[r2SCAN+D4] monoclinic SbBr2F [Cm]: volume of the conventional unit cell (Z = 2) = 234.2 Å³
[LDA] HgSbNI2 [Amm2]: volume of the conventional unit cell (10 atoms) = 304.2 Å³
[r2SCAN] AgCdF5 [C2/c]: volume of the conventional unit cell (Z = 4) = 429.5 Å³
[PBEsol] rhombohedral Al3InAs2Sb2 [R3m]: volume of the conventional unit cell (hexagonal axes) = 653.7 Å³, number of formula units Z = 3